{"compound": "Cs5Li3Al6TiF30", "space_group": "Cm, no. 8", "system": "start: r²SCAN", "method": "derived from DFT (r2SCAN)", "starting DFT (r2SCAN) gap for G0W0 [eV]": 4.92}